DFT results

Formula	Space group	Theory	Remark	Result
tetragonal NbRuCo₃Cu₃	P4̄m2	BLYP	another spin order may be lower	total spin moment 3.60 μB/formula unit
orthorhombic TiTaH₃	Cmmm	DFT (r2SCAN)	-	total magnetic moment 0.00 μB/formula unit
monoclinic LiAgMnO₂	C2/c	PBE+U	-	net magnetic moment 0.00 μB per formula unit
monoclinic IrV₃O₈	C2/m	DFT (r2SCAN)	another spin order may be lower	total magnetic moment 2.00 μB per formula unit
trigonal Ti₃VS₅Se₃	P3m1	optB86b-vdW	another spin order may be lower	total magnetic moment 0.76 μB/formula unit
tetragonal SiTe₃	P4₁	r2SCAN+rVV10	-	magnetic moment 0.00 μB/formula unit
orthorhombic CrNi₂Ga₂	Cmmm	DFT (r2SCAN)	the magnetic order is undecided	net moment 0.3 μB per formula unit
monoclinic KCu₂S₂	C2/m	DFT (PBE)	-	magnetic moment per formula unit 0.00 μB
tetragonal Ni₃Co₄Al	P4/mmm	DFT-LDA	another spin order may be lower	magnetic moment 7.26 μB per formula unit
monoclinic Ta₃Te₄	C2/m	DFT (r2SCAN)	-	net magnetic moment per formula unit 0.00 μB
orthorhombic MnNiPtCu	Pmmm	DFT (PBE)	-	total spin moment 4.33 μB/formula unit
Ni10Rh3H5	C2/m	DFT (r2SCAN)	-	net moment 8.50 μB/formula unit
BaNb2O6	Pmma	hybrid DFT (HSE06)	-	total magnetic moment per formula unit 0.00 μB
trigonal NaCuZnS₂	P3m1	DFT (r2SCAN)	-	net magnetic moment per formula unit 0.00 μB
rhombohedral Ba₂ZnBr₆	R3̄	DFT (r2SCAN)	-	magnetic moment 0.00 μB per formula unit
rhombohedral MnPt₃Sb₈	R3̄	hybrid DFT (HSE06)	not the ground state	magnetic moment per formula unit 3.06 μB
orthorhombic Sc₂NiSi	Amm2	r2SCAN+rVV10	-	magnetic moment per formula unit 0.00 μB
orthorhombic Nb₃Pd₇Te₂	Immm	DFT (PBEsol)	-	magnetic moment 0.00 μB per formula unit
orthorhombic CaNi₂O₄	Imma	r2SCAN+U	the magnetic order is undecided	total magnetic moment per formula unit 2.00 μB
tetragonal K₅CuO₂S	P4/mmm	r2SCAN+rVV10	-	net magnetic moment 0.00 μB/formula unit
Sn2FeNbO6	P4/mmm	DFT (PBEsol)	another spin order may be lower	magnetic moment 3.28 μB per formula unit
rhombohedral TiSiCSn	R3m	TM	-	magnetic moment 0.37 μB per formula unit
monoclinic CaV₃O₈	P2₁/m	DFT (PBEsol)	-	total spin moment 1.00 μB/formula unit
C12H14AgF6N6P	C2/c	r2SCAN+rVV10	-	net moment 0.00 μB per formula unit
cubic Ra₂LaRuO₆	Fm3̄m	r2SCAN+rVV10	not the ground state	net moment 3.0 μB/formula unit
orthorhombic CsTi₉In₂Bi₅	Amm2	r2SCAN+rVV10	the magnetic order is undecided	magnetic moment per formula unit 4.82 μB
AgNiPS4	C2	r2SCAN+rVV10	-	magnetic moment 0.00 μB/formula unit
tetragonal YSeF	P4/nmm	DFT (r2SCAN)	-	net magnetic moment 0.00 μB per formula unit
monoclinic Ca₃NiPd	C2/m	DFT (r2SCAN)	-	net moment 0.00 μB per formula unit
hexagonal W₂Mn₃Fe	P6₃/mmc	DFT (r2SCAN)	-	total magnetic moment per formula unit 0.00 μB
tetragonal SnO₂	P4₂/nmc	optB86b-vdW	-	magnetic moment 0.00 μB per formula unit
hexagonal Na₂Co₃Au	P6₃/mmc	DFT (PBE)	another spin order may be lower	magnetic moment per formula unit 4.84 μB